{"formula": "Ti4TaPd3", "sg": "Pmmm", "xc": "r2SCAN", "B0 [GPa]": 159}
{"formula": "half-Heusler LiCaP", "sg": "F-43m", "xc": "PBEsol", "B0 [GPa]": 44}
{"formula": "BaPtAs2", "sg": "P2/m", "xc": "r²SCAN+rVV10", "B0 [GPa]": 66}
{"formula": "cubic PdRuAs", "sg": "F-43m", "xc": "HSE06", "B0 [GPa]": 205}
{"formula": "tetragonal Al2InY2", "sg": "P4/mbm", "xc": "r²SCAN+rVV10", "B0 [GPa]": 72}
{"formula": "tetragonal Ir2MgY3", "sg": "P4/mmm", "xc": "r2SCAN", "B0 [GPa]": 75}
{"formula": "hexagonal NiHf6As2", "sg": "P-62m", "xc": "r2SCAN", "B0 [GPa]": 145}
{"formula": "hexagonal AlInZr4N2", "sg": "P-6m2", "xc": "r2SCAN", "B0 [GPa]": 147}